{"formula": "Sr2MgBiP", "sg": "Cmc21, No. 36", "xc": "r2SCAN+rVV10 and r2SCAN", "electron polaron coupling constant α": 0.904, "polaronic binding energy of a conduction electron [meV]": 22, "polaron-renormalized electron effective mass [m0]": 0.42, "hole Fröhlich coupling constant": 0.839, "E_b (hole polaron) [meV]": 20, "m_pol (holes) [m0]": 0.34}
{"formula": "HgC12N6H8Br2", "sg": "P-1, No. 2", "xc": "r2SCAN+rVV10 and r2SCAN", "electron polaron coupling constant α": 5.02, "polaronic binding energy of a conduction electron [meV]": 76, "hole Fröhlich coupling constant": 3.93, "E_b (hole polaron) [meV]": 62, "effective longitudinal optical phonon frequency [meV]": 15}
{"formula": "Rb2SbF5", "sg": "Cmcm, No. 63", "xc": "r2SCAN", "electron polaron coupling constant α": 6.42, "hole Fröhlich coupling constant": 20.7, "effective longitudinal optical phonon frequency [meV]": 33}
{"formula": "LaAg5F8", "sg": "I-4m2, No. 119", "xc": "r2SCAN", "electron polaron coupling constant α": 3.25, "polaronic binding energy of a conduction electron [meV]": 116, "polaron-renormalized electron effective mass [m0]": 1.1, "hole Fröhlich coupling constant": 12.0, "effective longitudinal optical phonon frequency [meV]": 34}
{"formula": "HfTiO4", "sg": "P21212, No. 18", "xc": "r2SCAN", "electron polaron coupling constant α": 5.09, "effective longitudinal optical phonon frequency [meV]": 83}
{"formula": "SnS2", "sg": "R-3m", "xc": "r2SCAN+rVV10 and r2SCAN", "electron polaron coupling constant α": 0.889, "polaronic binding energy of a conduction electron [meV]": 33, "polaron-renormalized electron effective mass [m0]": 0.48, "hole Fröhlich coupling constant": 1.48, "E_b (hole polaron) [meV]": 56, "m_pol (holes) [m0]": 1.3}
{"formula": "Al2Se3", "sg": "Cc, No. 9", "xc": "r2SCAN", "electron polaron coupling constant α": 0.694, "polaronic binding energy of a conduction electron [meV]": 24, "polaron-renormalized electron effective mass [m0]": 0.27, "hole Fröhlich coupling constant": 1.66, "E_b (hole polaron) [meV]": 60, "m_pol (holes) [m0]": 2.0}
{"formula": "YCu2ScO2Se2", "sg": "P4mm, No. 99", "xc": "r2SCAN", "electron polaron coupling constant α": 2.90, "polaronic binding energy of a conduction electron [meV]": 99, "hole Fröhlich coupling constant": 2.05, "E_b (hole polaron) [meV]": 70, "effective longitudinal optical phonon frequency [meV]": 33}
{"formula": "BaSrZrO4", "sg": "I4mm, No. 107", "xc": "r2SCAN", "electron polaron coupling constant α": 3.88, "polaronic binding energy of a conduction electron [meV]": 192, "effective longitudinal optical phonon frequency [meV]": 48}
{"formula": "Na3Ca3GaP4", "sg": "P63mc, No. 186", "xc": "r2SCAN", "electron polaron coupling constant α": 0.945, "polaronic binding energy of a conduction electron [meV]": 34, "polaron-renormalized electron effective mass [m0]": 0.43, "hole Fröhlich coupling constant": 1.17, "E_b (hole polaron) [meV]": 42, "m_pol (holes) [m0]": 0.58}
{"formula": "CaIn2O4", "sg": "Fd-3m", "xc": "r2SCAN", "electron polaron coupling constant α": 1.29, "polaronic binding energy of a conduction electron [meV]": 90, "polaron-renormalized electron effective mass [m0]": 0.40, "effective longitudinal optical phonon frequency [meV]": 69}
{"formula": "KNaSnF6", "sg": "Pna21, No. 33", "xc": "r2SCAN", "electron polaron coupling constant α": 5.32, "polaronic binding energy of a conduction electron [meV]": 215, "polaron-renormalized electron effective mass [m0]": 3.3, "effective longitudinal optical phonon frequency [meV]": 37}